Calculated properties

rubidium barium phosphide (RbBaP) in P4̄2₁m, No. 113, element: Ba | r2SCAN+rVV10, harmonic | ratio of the lowest phonon gap's upper edge to its lower (1 if there is no gap) by r2SCAN: 1.42 | zero-point energy by r2SCAN: 18.9 meV per atom | vibrational entropy at 298 K by r2SCAN: 144.9 J/(mol K) | mean frequency of Ba's vibrations by r2SCAN: 79 cm⁻¹ | mean force constant of Ba by r2SCAN: 64 N/m | root-mean-square displacement of Ba along one axis at 0 K by r2SCAN: 0.0451 Å
TiNiRh₂ intermetallic in P4₂/mmc, No. 131 | r2SCAN, harmonic | ratio of the lowest phonon gap's upper edge to its lower (1 if there is no gap) by r2SCAN: 1 | zero-point energy by r2SCAN: 34.8 meV per atom | vibrational entropy at 298 K by r2SCAN: 117.2 J/(mol K)
indium bismuth arsenide (In₂BiAs) in I4̄2d, No. 122 | r2SCAN+rVV10, harmonic | ratio of the lowest phonon gap's upper edge to its lower (1 if there is no gap) by r2SCAN: 1.2 | zero-point energy by r2SCAN: 22.1 meV per atom | vibrational entropy at 298 K by r2SCAN: 177.6 J/(mol K)
ThCuAsSe in P2₁/c, No. 14, element: Cu | r2SCAN, harmonic | ratio of the lowest phonon gap's upper edge to its lower (1 if there is no gap) by r2SCAN: 1 | zero-point energy by r2SCAN: 24.7 meV per atom | vibrational entropy at 298 K by r2SCAN: 154.8 J/(mol K) | mean frequency of Cu's vibrations by r2SCAN: 126 cm⁻¹ | mean force constant of Cu by r2SCAN: 67 N/m | root-mean-square displacement of Cu along one axis at 0 K by r2SCAN: 0.0492 Å
RuS₂ (ruthenium(IV) sulfide) in Pnnm, No. 58 | r2SCAN, harmonic | ratio of the lowest phonon gap's upper edge to its lower (1 if there is no gap) by r2SCAN: 1 | zero-point energy by r2SCAN: 55.8 meV per atom | vibrational entropy at 298 K by r2SCAN: 58.5 J/(mol K) [experiment: RuS2 (cubic, Pa-3): standard entropy = 48 J/(mol K) (298 K)]
lanthanum zinc telluride (La₄ZnTe₃) in Pm3̄m, No. 221, element: Zn | r2SCAN+rVV10, harmonic | ratio of the lowest phonon gap's upper edge to its lower (1 if there is no gap) by r2SCAN: 1 | zero-point energy by r2SCAN: 18.9 meV per atom | vibrational entropy at 298 K by r2SCAN: 359.2 J/(mol K) | mean frequency of Zn's vibrations by r2SCAN: 102 cm⁻¹ | mean force constant of Zn by r2SCAN: 41 N/m | root-mean-square displacement of Zn along one axis at 0 K by r2SCAN with dispersion forces: 0.0521 Å
Ag₂CdSiTe₄ in I4̄2m, No. 121 | r2SCAN+rVV10, harmonic | ratio of the lowest phonon gap's upper edge to its lower (1 if there is no gap) by r2SCAN: 2.05 | zero-point energy by r2SCAN: 23.2 meV per atom | vibrational entropy at 298 K by r2SCAN: 361.6 J/(mol K)
sodium lithium molybdenum selenide (Na₃LiMo₆Se₈) in P1̄, No. 2 | r2SCAN, harmonic | ratio of the lowest phonon gap's upper edge to its lower (1 if there is no gap) by r2SCAN: 1.24 | zero-point energy by r2SCAN: 34.8 meV per atom | vibrational entropy at 298 K by r2SCAN: 562 J/(mol K)
PbSe₂ (lead diselenide) in Fd3̄m, No. 227 | r2SCAN, harmonic | ratio of the lowest phonon gap's upper edge to its lower (1 if there is no gap) by r2SCAN: 1.18 | zero-point energy by r2SCAN: 19.1 meV per atom | vibrational entropy at 298 K by r2SCAN: 139.5 J/(mol K)
magnesium indium gallium telluride (MgInGaTe₄) in I4̄, No. 82 | r2SCAN, harmonic | ratio of the lowest phonon gap's upper edge to its lower (1 if there is no gap) by r2SCAN: 1.12 | zero-point energy by r2SCAN: 23.6 meV per atom | vibrational entropy at 298 K by r2SCAN: 296.8 J/(mol K)
TaO(AsO₄) in Cmc2₁, No. 36 | r2SCAN, harmonic | ratio of the lowest phonon gap's upper edge to its lower (1 if there is no gap) by r2SCAN: 1.02 | zero-point energy by r2SCAN: 75.7 meV per atom | vibrational entropy at 298 K by r2SCAN: 137.2 J/(mol K)
palladium boride (Pd₂B) in Pbcn, No. 60 | r2SCAN, harmonic | ratio of the lowest phonon gap's upper edge to its lower (1 if there is no gap) by r2SCAN: 1.81 | zero-point energy by r2SCAN: 48.2 meV per atom | vibrational entropy at 298 K by r2SCAN: 85.8 J/(mol K)
potassium magnesium sulfide (K₂Mg₃S₄) in P2/c, No. 13 | r2SCAN, harmonic | ratio of the lowest phonon gap's upper edge to its lower (1 if there is no gap) by r2SCAN: 1 | zero-point energy by r2SCAN: 38.1 meV per atom | vibrational entropy at 298 K by r2SCAN: 283.5 J/(mol K)
lanthanum vanadium oxide (LaV₃O₉) in P2₁/m, No. 11 | r2SCAN+rVV10, harmonic | ratio of the lowest phonon gap's upper edge to its lower (1 if there is no gap) by r2SCAN: 1.06 | zero-point energy by r2SCAN: 75.2 meV per atom | vibrational entropy at 298 K by r2SCAN: 255 J/(mol K)
Li₅Al₄ intermetallic in P3̄m1, No. 164 | r2SCAN, harmonic | ratio of the lowest phonon gap's upper edge to its lower (1 if there is no gap) by r2SCAN: 1 | zero-point energy by r2SCAN: 50.4 meV per atom | vibrational entropy at 298 K by r2SCAN: 197.1 J/(mol K)
Ti₂NbPd intermetallic in Fm3̄m, No. 225 | r2SCAN, harmonic | ratio of the lowest phonon gap's upper edge to its lower (1 if there is no gap) by r2SCAN: 1 | zero-point energy by r2SCAN: 31.4 meV per atom | vibrational entropy at 298 K by r2SCAN: 127.6 J/(mol K)